Simulation summary

r2SCAN with HSE06 band edges predicts that V on Mg's site in Mg2V2O7 in P-1 (site 2i at 0.07 0.29 0.58) (remark: further charges may be stable) has a number of unpaired spins in charge state +3 of 0.00, a number of unpaired spins in charge state +2 of 1, a number of unpaired spins in charge state +1 of 2 and a number of unpaired spins in charge state 0 of 3.
r2SCAN+rVV10 gives AuSbS₃ in P2₁/c, #14 an average atomic basin volume of gold from Bader analysis of 19.5 Å^3, an average atomic basin volume of antimony from Bader analysis of 26.7 Å^3 and an average atomic basin volume of sulfur from Bader analysis of 26.7 Å^3.
r2SCAN+U predicts that Li₄FeNbO₆ in C2, #5 has a Fe 3d orbital occupancy per atom of 5.7, an occupied Fe 3d band center relative to the valence band maximum of -5.56 eV, a Nb 4d orbital occupancy per atom of 2.6, an occupied Nb 4d band center relative to the valence band maximum of -4.12 eV, an O 2p orbital occupancy per atom of 5.1 and an occupied O 2p band center relative to the valence band maximum of -2.48 eV.
GGA-PBEsol predicts that Y₂RuPdZn in Imm2, #44 has a mean atomic volume of 19.6 Å^3/atom.
r2SCAN+rVV10 predicts that RbKH₂Br₄ in I422, #97 has a m* of holes parallel to the (001) plane of 0.91 m₀ and an effective mass of holes in the c direction of 15 m₀.
r2SCAN+DMFT at 600 K with a fixed double counting gives Fe₃Sn₇ in Im3̄m, #229 a share of the density of states projected onto magnetic ions at the poorer gap edge in dynamical mean-field theory (0 if there is no gap or a wide band sets it) of 0.00 %.
HSE06+D3(BJ) predicts that C₉H₄Cl₃IO in P1̄, #2 has an electron effective mass m* of 2.39 m₀.
HSE predicts that BiNiF5 in C2/c has a largest magnitude of the magnetisation integrated over one Ni-centred atomic sphere of 1.75 Bohr magnetons.
r²SCAN predicts that Zr₂Rh₅ZnB₂ in P4/mbm, #127 has an ε′(633 nm) of 0.86 and an imaginary permittivity ε″ at 633 nm of 24.
GGA-PBEsol predicts that TiAl₂Si₂ in P3̄m1, #164 (lattice parameters set to ScAl₂Si₂ values) has a ρλ figure of merit for c-axis transport of 45.46 10⁻¹⁶ Ω m².
r2SCAN+SOC gives CB electrons in Ca₂SnO₂S₂ in C2/m, #12 a peak τ-scaled power factor σS²/τ at room temperature of 13 ×10¹⁰ W/(m K² s), a peak τ-scaled power factor σS²/τ at 600 K of 26 ×10¹⁰ W/(m K² s) and a peak τ-scaled power factor σS²/τ at 900 K of 36 ×10¹⁰ W/(m K² s).
r2SCAN+U predicts that Sr3Nb2MoO9 in P-3m1 has a Nb local moment of -0.16 Bohr magnetons and a Mo local moment of 1.51 Bohr magnetons.
r²SCAN predicts that Ca₂AlGe₃ in Pnma, #62 has a mean atoms-in-molecules (AIM) charge on Ca of 1.39 e, a mean atoms-in-molecules (AIM) charge on Al of 1.57 e and a mean atoms-in-molecules (AIM) charge on Ge of -1.45 e.
r²SCAN gives VFePd₄ in Pmmm, #47 a PDOS(E_F) of vanadium 3d orbitals per eV per atom of V of 1.44, a PDOS(E_F) of iron 3d orbitals per eV per atom of Fe of 0.75 and a PDOS(E_F) of palladium 4d orbitals per eV per atom of Pd of 0.28.
r²SCAN predicts that LiPuS₂ in R3̄m, #166 has a calculated smallest direct band-gap energy E_g,dir of 0.68 eV and a calculated band gap in the presence of spin-orbit coupling of 0.33 eV.
r²SCAN predicts that Na₂CaP₄O₁₂ in P4/nbm, #125 (T/K = 300) has a κ_L,c of 2.8 W/m-K.
revTPSS gives InSnSb in F4̄3m, #216 a DOS near E_F (about ±0.2 eV) of 0.661 states/eV per atom and a Fermi-surface average of v_F of 9.258 10⁵ m/s.
PET-MAD-S 1.6 (machine-learned potential) predicts that Na₂PdH₆ in Fm3̄m, #225 (+2% [001] uniaxial strain) has an E_strain of 0.604 meV atom⁻¹ and a σ (uniaxial, tension positive) of 0.888 GPa.
r2SCAN+U gives Sr₂CoTeO₆ in P1̄, #2 an average atomic basin volume of strontium from Bader analysis of 15.8 Å^3, an average atomic basin volume of cobalt from Bader analysis of 8.8 Å^3, an average atomic basin volume of tellurium from Bader analysis of 8.2 Å^3 and an average atomic basin volume of oxygen from Bader analysis of 12.9 Å^3.
r²SCAN gives RbLu(SO₄)₂ in P2/c, #13 a square root of the per-axis mean-square displacement (MSD) of Rb at 0 K of 0.053 angstrom, a square root of the per-axis mean-square displacement (MSD) of Lu at 0 K of 0.032 angstrom, a square root of the per-axis mean-square displacement (MSD) of S at 0 K of 0.042 angstrom and a square root of the per-axis mean-square displacement (MSD) of O at 0 K of 0.062 angstrom.
r²SCAN gives ErZn₃ in Pnma, #62 a volume-normalized absorption cross section of a small nanosphere in water (400–700 nm) of 14 μm²/μm³ and a volume-normalized absorption cross section of a small nanosphere in water (700–1350 nm) of 4.7 μm²/μm³.
r2SCAN+rVV10 gives TiN (100) on MgGeAs₂ (001) a shortest nearest-neighbour distance across the interface of 2.29 angstrom and an interface dipole of -2.49 eV.
GGA-PBEsol gives Co₂PdSi₂ in P4/mbm, #127 (ε_biax = -1.2% in the (100) plane) a mean atomic volume of 11.3 Å^3/atom.
r²SCAN gives V₂Co₃Rh₃ in Pmmm, #47 a volume-normalized absorption cross section of a small nanosphere in water (400–700 nm) of 7.6 μm²/μm³ and a volume-normalized absorption cross section of a small nanosphere in water (700–1350 nm) of 2.5 μm²/μm³.
r²SCAN predicts that Cs₂La₂SSe₃ in P3m1, #156 (ε_biax = +1.5% in the (0001) plane) has an E_strain of 3.488 meV atom⁻¹ and an average in-plane normal stress (+ tensile, − compressive) of 1.034 GPa.
r²SCAN predicts that AgSiF₆ in P1̄, #2 (T/K = 600) has a median speed of heat-carrying phonons along the lowest-κ direction of 2.0 km/s and a median phonon lifetime (heat-carrying modes, minimum-κ direction) of 1.9 ps.
HSE gives the (0001) surface of Ta2WCo9 in P-3m1 (12.4 Å film) a DOS near E_F (about ±0.2 eV) of 0.470 states/eV per atom.
r²SCAN gives IrAu₈ in I4/mmm, #139 a mean imaginary part of the interband dielectric function from 800 to 2500 nm of 37.
PET-OMat-S (machine-learned potential) predicts that Ti₂Cr₂N₃ in I4/mmm, #139 (remark: without LO-TO splitting) has a highest phonon wavenumber at q = 0 (without LO–TO splitting) of 692 cm⁻¹.
r²SCAN predicts that Co₃Pd in P4/nmm, #129 has a density ρ of 9.87 g cm⁻³, an energy relative to competing phases of 36 meV atom⁻¹, a cohesive energy of 4.54 eV per atom and a density of states at the Fermi level of 0.75 per eV per atom.
r2SCAN+SOC predicts that Fe₄Ni₅ in Immm, #71 has a net spin magnetization of 1.74 T.
r2SCAN with HSE06 band edges gives Mo in an interstitial position in rhombohedral BaTiO₃ in R3m, #160 (remark: further charges may be stable) a number of unpaired spins in charge state -1 of 1.